Computed values

| Crystal | Symmetry | Case | Method | Remark | Result | lab value |
|---|---|---|---|---|---|---|
| La6P4Si | Cmcm, no. 63 | - | r2SCAN+rVV10 | - | normalized first moment of the occupied P 3p projected density of states about EF -2.36 eV | - |
| IrK2O4Rb2 | C2/m, no. 12 | - | r²SCAN | - | average electron effective mass 9.20 m0 | - |
| Cu3P (copper(I) phosphide) | P6_3cm, no. 185 | - | r2SCAN+rVV10 | - | D_calc 7.58 g/cm^3; cohesion energy 4.03 eV/atom; density of states at the Fermi level 0.077 per eV per atom | density 7.147 g/cm³ |
| As2ScTi3 | I4mm, no. 107 | - | r²SCAN | - | volume 17 Å³ per atom | - |
| C3InTi4 | P6_3/mmc, no. 194 | - | r²SCAN | - | volume 13 Å³ per atom | - |
| Ir2Rh | Immm, no. 71 | - | r²SCAN | - | ΔEf 0.0 eV/atom | - |
| NiS4Ti2 | Fd-3m, no. 227 | - | r²SCAN | - | unscreened plasma frequency 1.19 eV; root-mean-square Fermi velocity 2.01 ×10⁵ m/s; ρ0λ product 75.5 ×10⁻¹⁶ Ω m² | - |
| Ru2Y3 | I4/mmm, no. 139 | - | r2SCAN+rVV10 | - | interband contribution to ε2 at 3 eV 13; interband contribution to ε2 at 5 eV 8.2 | - |
| Ag2CaSe4Sn | I222, no. 23 | 119Sn Mössbauer spectroscopy | r2SCAN+rVV10 | - | tin isomer shift referenced to SnO2 or CaSnO3 1.60 mm/s; nuclear quadrupole splitting of Sn 0.09 mm/s; principal EFG component Vzz at the Sn site -1.09 ×10²¹ V/m²; electric field gradient asymmetry η at the tin nucleus 0.06 | - |
| MgSbSr | I4/mmm, no. 139 | - | HSE06 | without LO-TO splitting | maximum zone-center phonon frequency (no LO-TO splitting) 228 cm^-1 | - |
| AlV3W | P-1, no. 2 | - | r²SCAN | - | calculated energy band gap 0.0 eV | - |
| uzonite (tetraarsenic pentasulfide) | - | external pressure of 1 GPa | PET-MAD-S 1.6+D3(BJ) (machine-learned potential) | - | minimum optical phonon frequency ω_min at the Γ point (imaginary modes negative) 34.14 cm^-1 | - |
| AgTe3 | Im-3m, no. 229 | - | r2SCAN+rVV10 | - | silver 4d density of states at the Fermi energy per eV per silver atom 0.19; tellurium 5s density of states at the Fermi energy per eV per tellurium atom 0.035; tellurium 5p density of states at the Fermi energy per eV per tellurium atom 0.67 | - |
| AsCu3Te4 | Pmn2_1, no. 31 | (001) in-plane biaxial strain of +1.5%, no out-of-plane cell relaxation | r²SCAN | - | D(E) averaged from about 0.4 eV below to about 0.4 eV above EF 0.430 states/eV per atom; strain energy 4.417 meV atom⁻¹; mean biaxial stress (tension positive) 1.830 GPa | - |
| TiPd | P4/nmm | - | revTPSS | doubtful: the average over energy may be far from the value at the Fermi level itself, and can even change the other way | D(E) averaged from about 0.2 eV below to about 0.2 eV above EF 1.052 states/eV per atom | - |
| Fe13Si3 | Amm2 | - | r²SCAN | - | ΔEf -0.1 eV/atom | - |